DFT results

Q: What does LDA give for CoAlSi (F-43m)?
A: The cell volume (12 atoms) is 158.6 Å³ and the volume per atom is 13.22 Å³.

Q: What does r2SCAN+rVV10 give for Sc₃Se₃S (P2₁/m)?
A: The unit cell volume (14 atoms) is 305.6 Å³.

Task: estimate the r2SCAN result for Cd₄SSe₂Te (Pm).
Answer: volume of the conventional unit cell 235.9 Å³ and number of formula units Z 1

Task: estimate the HSE06 result for CdBeSi₂N₄ (I-4).
Answer: unit cell volume (Z = 2) 160.6 Å³ and volume per atom 10.04 Å³

Task: estimate the r2SCAN result for BaSm₂FeS₅ (I4/mcm).
Answer: volume of the conventional unit cell (Z = 4) 819.7 Å³

Q: What does r2SCAN+rVV10 give for B₂S₂O₉ (C2)?
A: The unit cell volume is 271.7 Å³, the number of atoms in the cell is 26 and the volume per atom is 10.45 Å³.

Task: estimate the rev-vdW-DF2 result for ScB₅N₆ (P-62m).
Answer: cell volume V (12 atoms) 113.4 Å³

Task: estimate the MACE-MPA-0 (machine-learned potential) result for Ba2PdO4 (Cmmm).
Answer: volume of the conventional unit cell 283.1 Å³, number of atoms in the cell 14 and volume per atom 20.22 Å³

Q: What does PET-OMat-S (machine-learned potential) give for Ta₂BeNb₃ (R-3m)?
A: The unit-cell volume (hexagonal axes) is 308.3 Å³ and the number of atoms in the cell is 18.

Task: estimate the PET-OMat-S (machine-learned potential) result for AgCu₂Al (P-6m2).
Answer: cell volume (Z = 1) 56.97 Å³

Task: estimate the HSE06 result for Cs₄Se₂TeS₃ (P1).
Answer: cell volume (10 atoms) 394.8 Å³

Q: What does r2SCAN+rVV10 give for BaPbCaWO₆ (I-4)?
A: The cell volume V is 285.8 Å³ and the number of formula units Z is 2.

Q: What does MACE-MPA-0 (machine-learned potential) give for CrMoSi₄C₆ (P3m1)?
A: The conventional cell volume (12 atoms) is 131.9 Å³.

Q: What does B3LYP give for Zn₂GaO₂N (Cmc2₁)?
A: The unit cell volume (24 atoms) is 290.9 Å³ and the volume per atom is 12.12 Å³.

Task: estimate the r2SCAN+U result for CePuO₄ (R-3m).
Answer: volume of the conventional unit cell (hexagonal axes, 18 atoms) 239.4 Å³ and volume per atom 13.30 Å³

Task: estimate the PET-MAD-S 1.6 (machine-learned potential) result for BeCdHgSe₃ (Cm).
Answer: cell volume 294.3 Å³ and number of atoms in the cell 12

Q: What does r2SCAN+rVV10 give for ScAl₄Bi₄ (P1)?
A: The unit cell volume is 1824 Å³ and the number of atoms in the cell is 72.

Q: What does HSE06 give for La2CuAuZn4Ge2 (Amm2)?
A: The unit cell volume is 395.9 Å³ and the number of formula units Z is 2.

Task: estimate the PBEsol result for ZnP2 (Pna21).
Answer: volume of the conventional unit cell (12 atoms) 231.9 Å³ and volume per atom 19.33 Å³

Q: What does SevenNet-l3i5 (machine-learned potential) give for Ta₃VO₁₀ (Pm)?
A: The volume of the unit cell (Z = 1) is 242.3 Å³ and the volume per atom is 17.30 Å³.

Task: estimate the r2SCAN+SOC result for Ca3Nb3Ir6Al2Zn (F222).
Answer: unit cell volume 1151 Å³ and number of formula units Z 4

Task: estimate the WC result for CaPdGa₂Sn (Fmm2).
Answer: volume of the unit cell 420.6 Å³ and number of formula units Z 4

Q: What does PBEsol give for PbSnSSe (R3m)?
A: The volume of the conventional unit cell (hexagonal axes, 12 atoms) is 311.6 Å³ and the volume per atom is 25.96 Å³.

Task: estimate the r2SCAN result for V₆Ga₂P (P-62m).
Answer: conventional cell volume (9 atoms) 124.2 Å³ and volume per atom 13.80 Å³